When a (110) slab of tetragonal Ta₄MoAs₄ [I4/m] is calculated with RPBE, the adsorption energy of H by RPBE is -0.135 eV.
When Ta4InC2 [Cmcm] is calculated with RPBE, the adsorption energy of H by RPBE is -0.96 eV.
When a (001) slab of orthorhombic Ta₁₄NbSn [Cmmm] is calculated with RPBE, the adsorption energy of H by RPBE is -0.86 eV, the adsorption energy of OH by RPBE is -1.61 eV and the adsorption energy of H less that of OH by RPBE is 0.75 eV.
When orthorhombic Hf₃BN₂ [Immm] is calculated with RPBE, the adsorption energy of H by RPBE is -0.37 eV, the adsorption energy of N by RPBE is -0.92 eV and the adsorption energy of H less that of N by RPBE is 0.55 eV.
When orthorhombic Ti₂ZnN [Cmcm] is calculated with RPBE, the adsorption energy of H by RPBE is -0.48 eV.